Computed values

At the DFT (PBEsol) level, CdSiCl6 (space group R-3) (remark: without LO-TO splitting) shows a highest zone-center phonon of 377 cm-1.